Calculations on TaNb in Pm-3m with GGA-PBEsol yield a unit cell volume of 35.16 Å³ and a number of atoms in the cell of 2. With GGA-PBEsol, we obtain for Zr6TiTe2 in P-62m a unit cell volume (9 atoms) of 191.1 Å³ and a volume per atom of 21.23 Å³. With DFT-LDA, we obtain for 1T-platinum ditelluride a unit cell volume (3 atoms) of 71.24 Å³ and a volume per atom of 23.75 Å³. Calculations on MgZr2Rh in No. 99 with r2SCAN meta-GGA yield a unit cell volume (4 atoms) of 78.58 Å³.